Calculated properties

compound  symmetry  case  method  remark  result
HfTiSiN₄  P4₁22  -  r2SCAN  -  E_form -1.40 eV/atom
HfCr₄Al₃  P4/mmm  -  PBEsol  -  c13 93.56 GPa; c33 210.6 GPa; c44 115.0 GPa; largest atomic spin magnetic moment 2.518 Bohr magnetons; Hill-averaged Poisson ratio 0.234; isotropic aggregate VP 6.108 km/s
RbTaN₂  I4̄2d  -  r2SCAN  -  electron eff. mass (ab plane) 0.60 m_0; me* along c 0.95 m_0
Heusler PrAg₂In(3 1 1) surface  -  -  r2SCAN  -  WF 3.61 eV
Ga₇AlSb₈  F4̄3m  Sb on the Ga site, Wyckoff site 4a, x = 0, y = 0, z = 0  r2SCAN+rVV10 with HSE06 band edges  further charges may be stable  zero-phonon transition energy for electron capture by the q = +2 defect 0.64 eV; relaxation energy for electron capture in charge state +2 0.11 eV; average phonon energy for electron capture in charge state +2 17 meV; Huang–Rhys factor S (lower bound, electron capture, q = +2) 6.6; classical electron capture barrier for charge state +2 0.63 eV; vertical emission energy for radiative electron capture by the +2 state 0.53 eV
HfNb₂  I4/mmm  -  r2SCAN  -  imaginary part of the interband dielectric function at 3 eV 15; imaginary part of the interband dielectric function at 5 eV 15
ThCr₂Si₂C(1 0 1) surface  P4/mmm  -  r2SCAN  -  surface energy 1.83 J m-2
Fr3LaF6  C2/m  -  r2SCAN  -  hole mass 4° off the bc-plane normal 2.5 m_0; hole effective mass along the b axis 3.0 m_0; hole effective mass mh* at 4° from [001] 3.3 m_0
Ba8HfTi7O24  I4mm  -  r2SCAN  -  O 2p electron count per atom (filled states) 5.1; DOS-weighted average of E − E_VBM over occupied O 2p states -2.10 eV
Ti₃Pt₃Ge₂Si  I4̄m2  -  PET-OMAD-S (machine-learned potential)  -  lowest zone-center optical phonon frequency (negative if imaginary) 85.70 cm⁻¹
ScHf₃Te₈  R3̄m  -  r2SCAN+rVV10  -  width of the energy range where the principal components of Re ε differ in sign 0.00 eV; avg. Im ε_inter for λ from 800 to 2500 nm 5.8
AlSnF₅  Immm  -  r2SCAN  -  me* 0.80 m_0
InAl₂As₃(0 1 0) surface  Cc  top layer InAlAs₂, then As  r2SCAN+rVV10  -  lowest empty surface level below the bottom of the conduction band 0.35 eV; directionally averaged tensile surface stress 0.5 N/m
PrIrP(1 1 2) surface  I4₁md  top layer Ir, then Pr and, on the other side, top layer P, then Pr  r2SCAN  -  mean surface energy γ 1.15 J m-2; tensile surface stress averaged over both faces and all in-plane directions 0.8 N/m
MnAu  P4/mmm  -  r2SCAN  -  elastic constant C11 141 GPa; elastic constant C12 120 GPa; elastic constant C13 109 GPa; elastic constant C33 144 GPa; elastic constant C44 70.3 GPa; elastic constant C66 83.5 GPa
Mg₄InGaSb₂N₈  Pm  -  SevenNet-0 (machine-learned potential)  -  θD^el 478.2 K
Rb₄PoO  Cmcm  -  r2SCAN+rVV10 shifted to the HSE06 gap  -  computed onset energy in excess of the band gap Eg 0.21 eV; direct absorption onset at α = 10 μm⁻¹ 3.15 eV; coefficient of direct absorption for 589 nm light 1.2 per μm; photovoltaic efficiency limit of a 0.5 μm film from direct optical transitions 18.2 %
CaBiMgO₄  Imma  -  r2SCAN  -  partial DOS of Ca 3d states at EF per eV and Ca atom 0.056; partial DOS of Bi 6s states at EF per eV and Bi atom 0.43; partial DOS of Bi 6p states at EF per eV and Bi atom 0.003; partial DOS of O 2p states at EF per eV and O atom 0.27
Co₃Ni₇  Amm2  -  r2SCAN + SOC  -  magnetization due to electron spin 1.18 T
Ba₃Mn₂TaO₉  C2/m  -  r2SCAN+U  -  electron DOS effective mass 3.7 m_0; effective conduction band density of states (300 K) 1.8e+20 cm^-3; energy offset of the next same-spin conduction band 0.02 eV; mh* 0.48 m_0; hole density-of-states effective mass 1.6 m_0; Nv at room temperature 4.9e+19 cm^-3
WTeSe  P3̄m1  -  r2SCAN+rVV10  -  electron eff. mass (ab plane) 0.31 m_0
C₈H₁₈ClLiN₂O₄  Fdd2  -  r2SCAN+rVV10  -  elastic constant C11 24.0 GPa; elastic constant C12 11.7 GPa; elastic constant C13 14.5 GPa; elastic constant C22 33.6 GPa; elastic constant C23 7.0 GPa; elastic constant C33 15.9 GPa
Zr₄AgIn  Cmmm  -  r2SCAN  -  width of the energy range where the principal components of Re ε differ in sign 0.00 eV; avg. Im ε_inter for λ from 800 to 2500 nm 40
melt-quenched amorphous Sb₃₃Si₂₅Te₃₁Se₁₁  -  -  r2SCAN+rVV10  a learned potential made the glass  density 4.926 g/cc; elastic modulus 25.619 GPa; mean coordination number 2.879; bond length (mean) 2.641 Å; formation energy per atom (E_form) 0.005 eV/atom